DFT (PBEsol) run on AgLi₄Lu in P6/mmm finished: unit cell volume (Z = 1) = 111.9 Å³